DFT results

formula	symmetry	theory	remark	bulk modulus divided by modulus of rigidity	longitudinal sound velocity vL [km/s]	transverse elastic wave velocity vt [km/s]	Debye sound velocity vD [km/s]	ΘD [K]	κ_min [W/(m·K)]
TaAsTe	Immm	r²SCAN	metallic, and in good metals electrons carry most of the heat	1.75	4.28	2.44	2.71	291	0.66